monoclinic Al4GaP2As3 (Cm) by DFT (r2SCAN) => mean interatomic distance between aluminum and its 4 nearest neighbouring atoms 2.419 Å, mean interatomic distance between gallium and its 4 nearest neighbouring atoms 2.429 Å
rhombohedral rubidium lithium plutonium bromide RbLi2PuBr6 (R3) by r2SCAN+rVV10 => magnetisation μ_0M 0.20 T
CdGa2SnSb4 (I-4) by r2SCAN+rVV10 => magnetization M 0.0 μB per atom
CuC6H8O4·2H2O (P-1) by r2SCAN+rVV10 => Cu 3d PDOS per atom integrated over occupied states 9.2, VBM-referenced center of mass of the occupied Cu 3d partial DOS -1.97 eV, H 1s PDOS per atom integrated over occupied states 0.6, VBM-referenced center of mass of the occupied H 1s partial DOS -5.45 eV, C 2p PDOS per atom integrated over occupied states 2.7, VBM-referenced center of mass of the occupied C 2p partial DOS -4.80 eV
monoclinic scandium vanadium gallium carbide Sc2V4Ga3C3 (C2/c) by DFT (r2SCAN) => V–C nearest-neighbor distance 1.99 Å, Sc–C nearest-neighbor distance 2.30 Å, d_NN(Ga–Ga) 2.64 Å
tetragonal intermetallic Zr2AuAl (P4/mmm) by DFT (r2SCAN) => width of the photon-energy range with hyperbolic dispersion 0.00 eV, mean imaginary part of the interband dielectric function from 800 to 2500 nm 35
AgZn3GaS5 (P1) by DFT (r2SCAN) (remark: signs depend on the cell's orientation) => piezoelectric strain tensor component d11 -2.4 pC/N, piezoelectric strain tensor component d12 1.6 pC/N, piezoelectric strain tensor component d13 1.5 pC/N, piezoelectric strain tensor component d14 0.0 pC/N, piezoelectric strain tensor component d15 -0.1 pC/N, piezoelectric strain tensor component d16 -0.1 pC/N
orthorhombic barium cobalt germanide BaCoGe2 (Cmcm) by DFT (r2SCAN) => fractional change in magnetic moment per fractional change in volume 1.00, bulk modulus of elasticity 54.7 GPa
tetragonal intermetallic V3W5 (P4/mmm) by DFT (r2SCAN) => calculated electronic band gap E_g with SOC included 0.00 eV
olivine-type Mg2SiS4, interstitial sulfur (S_i), in the growth that favours it most by r2SCAN with HSE06 band edges => formation energy with the Fermi level at midgap 1.60 eV
rhombohedral intermetallic K5AuBi2 (R-3m) by DFT (r2SCAN) => effective mass of electrons 0.17 mₑ
rhombohedral NpO2F2 (R-3m) by r2SCAN+D3(BJ) => calculated band gap E_g 0.9 eV
VO2 (Pnma) by revTPSS => highest spin magnetic moment among all atomic sites 1.052 μB
KMgSb (P4/nmm) by r2SCAN+rVV10 and r2SCAN => Fröhlich polaron constant α of conduction electrons 0.892, electron polaron binding energy E_p 20 meV, polaronic electron mass 0.35 mₑ, Fröhlich α (holes) 1.76, polaron binding energy E_p (holes) 39 meV
tetragonal Sr3CaMn2O5S2 (I-4m2) by r2SCAN+SOC => magnetic anisotropy constant K 0.87 MJ/m³, magnetic anisotropy ΔE 0.58 meV per magnetic atom
Y2MnGa10 (I4/mmm) by DFT (r2SCAN) => volume per atom 19 Å³/atom